TiGeO$_3$ (No. 148) / HSE06+D3 / total magnetic moment per atom 0.00 Bohr magnetons per atom
ZrMnGa$_5$ (No. 123) / DFT (r2SCAN) / total magnetic moment per atom 0.00 Bohr magnetons per atom
Ta$_3$CrAl$_2$C (No. 227) / DFT (r2SCAN) / total magnetic moment per atom 0.27 Bohr magnetons per atom
SrPuCl$_6$ (No. 148) / r2SCAN+U / total magnetic moment per atom 0.50 Bohr magnetons per atom
Ac2TeSe (P4/mmm) / r2SCAN+rVV10 / total magnetic moment per atom 0.34 Bohr magnetons per atom
Rh4NiPt5 (P3m1) / DFT-PBEsol / total magnetic moment per atom 0.26 Bohr magnetons per atom
ZnNi$_2$GeO$_5$ (No. 15) / r2SCAN+U / total magnetic moment per atom 0.00 Bohr magnetons per atom
Rh2Cu (C2/m) / DFT (r2SCAN) / total magnetic moment per atom 0.30 Bohr magnetons per atom
K$_2$Ag (No. 164) / r2SCAN+rVV10 / total magnetic moment per atom 0.00 Bohr magnetons per atom
Tl$_2$Mn$_3$Br$_8$ (No. 12) / r2SCAN+U+rVV10 / total magnetic moment per atom 0.00 Bohr magnetons per atom
CsGaC$_7$Sb$_2$ (No. 12) / r2SCAN+rVV10 / total magnetic moment per atom 0.00 Bohr magnetons per atom
Ce2Ga2IBr (P3m1) / r2SCAN+rVV10 / total magnetic moment per atom 0.17 Bohr magnetons per atom